zinc-blende cadmium(II) telluride / r2SCAN+rVV10 and r2SCAN / effective LO phonon energy ħω_LO: 21 meV
Sr2YGaS5 (Cmc21) / DFT-r2SCAN / effective LO phonon energy ħω_LO: 32 meV
NaNbS2 (P63/mmc) / DFT-r2SCAN / effective LO phonon energy ħω_LO: 28 meV
dipotassium ditungstate (P21/c) / DFT-r2SCAN / effective LO phonon energy ħω_LO: 63 meV
delafossite CuNdO2 / DFT-r2SCAN / effective LO phonon energy ħω_LO: 46 meV
Al2Ca3P4 (Pnnm) / DFT-r2SCAN / effective LO phonon energy ħω_LO: 40 meV